| Formula | Space group | Method | Unit cell volume [Å³] | Number of formula units Z | Volume per atom [Å³] |
|---|---|---|---|---|---|
| Mg₃NP | Pm3̄m | rSCAN | 71.44 | 1 | 14.29 |